First-principles data

At the r²SCAN level, CoZn (Pmma) shows a real part ε_1 of the complex permittivity for 633 nm light of -6.1 and an imaginary part of the dielectric constant at a wavelength of 633 nm of 20.
At the r²SCAN level, MgZrInAl (Pmmm) shows a real part ε_1 of the complex permittivity for 633 nm light of 6.7 and an imaginary part of the dielectric constant at a wavelength of 633 nm of 23.